KZnSb in P-6m2, +3% biaxial strain in the (0001) plane by PBEsol (remark: without LO-TO splitting) → ω_max(Γ) 182 cm^-1
AlB2-type titanium diboride in P6/mmm, no. 191, +2% (0001) biaxial strain by PBEsol (remark: without LO-TO splitting) → ω_max(Γ) 819 cm^-1